r²SCAN+rVV10 gives ordered InGa0.5Al0.5Se3 (#15) an energy above the hull (EAH) of 51 meV per atom, a cohesive energy per atom of 3.55 eV per atom and a mass density of 5.16 g/cc.